According to DFT-PBEsol, Al4U (Imma, No. 74) (remark: not the ground state) has a magnetic moment of 2.15 μB/formula unit.
According to DFT-r2SCAN, Al5AuSi4 (Amm2, No. 38) has a total magnetic moment of 0.00 μB/formula unit.